Computed values

* Ti3Fe8Pt (P3m1, #156): r²SCAN magnetic moment 16.04 μB/formula unit
* TaRhNiMn (I-4m2, #119): PBEsol+SOC magnetic moment 0.00 μB/formula unit
* K3AcPu2O9 (C2, #5): r²SCAN+U magnetic moment 0.00 μB/formula unit
* Ag6GaGe9As12 (I-4): r²SCAN magnetic moment 0.00 μB/formula unit
* FeBiO4 (I4_1md, #109): HSE06 (remark: other calculations of this phase find no net moment) magnetic moment 3.00 μB/formula unit
* CsNaMoCl6 (P312, #149): HSE06 (remark: another spin order may be lower) magnetic moment 2.00 μB/formula unit
* La2RuAlO6 (I4/m, #87): r²SCAN (remark: another spin order may be lower) magnetic moment 1.00 μB/formula unit
* FeSe (P6_3/mmc, #194): HSEsol (remark: other calculations of this phase find no net moment) magnetic moment 3.49 μB/formula unit
* Ca2BiVO6 (Cmc2_1, #36): r²SCAN+rVV10 magnetic moment 0.00 μB/formula unit
* SrRu2SiBi2 (Cm, #8): r²SCAN magnetic moment 0.00 μB/formula unit
* rutile MnO2: r²SCAN (remark: not the ground state) magnetic moment 3.01 μB/formula unit
* ScPd7Ge2 (I4/mmm, #139): r²SCAN magnetic moment 0.00 μB/formula unit
* Co2Rh4GaGe (R-3m, #166): PBE magnetic moment 5.42 μB/formula unit
* Rb2NiSi2O6 (C222_1, #20): r²SCAN (remark: another spin order may be lower) magnetic moment 2.00 μB/formula unit
* SmNiSi (I4_1md, #109): PBEsol (remark: another spin order may be lower) magnetic moment 5.61 μB/formula unit
* (Se2S6)(I2) (P2/c, #13): r²SCAN+D4 magnetic moment 0.00 μB/formula unit
* Ru3Co2 (I4/mmm, #139): PBEsol (remark: another spin order may be lower) magnetic moment 2.33 μB/formula unit
* SrMg2P2 (I4/mmm, #139): LAK magnetic moment 0.00 μB/formula unit
* FeRu4Ir7 (P-1, #2): r²SCAN magnetic moment 0.00 μB/formula unit
* LaNb4O6 (P4/mmm, #123): r²SCAN magnetic moment 0.00 μB/formula unit
* InSn3Te4 (Pm-3m, #221): PBE magnetic moment 0.00 μB/formula unit
* HfZr4C4 (I4/m): r²SCAN magnetic moment 0.00 μB/formula unit
* CaSi (Pnma, #62): r²SCAN magnetic moment 0.00 μB/formula unit
* NaCoS2 (P-1): r²SCAN magnetic moment 0.00 μB/formula unit
* Sr2HfRuO6 (P4/mmm, #123): PBEsol (remark: doubtful) magnetic moment 0.35 μB/formula unit
* monoclinic NbTe2: r²SCAN+rVV10 magnetic moment 0.00 μB/formula unit
* CsMnVCl6 (P312, #149): r²SCAN (remark: another spin order may be lower) magnetic moment 7.00 μB/formula unit
* Cu2InO4 (I4_1/a, #88): PBEsol magnetic moment 0.26 μB/formula unit
* Ba2Mg14Pt3 (R-3m): r²SCAN magnetic moment 0.00 μB/formula unit
* Ni5Si3 (Amm2): r²SCAN magnetic moment 0.00 μB/formula unit
* FrNp2O6 (P-1, #2): r²SCAN+U magnetic moment 2.00 μB/formula unit
* CuSc5Se4 (I4/m, #87): r²SCAN+rVV10 magnetic moment 0.00 μB/formula unit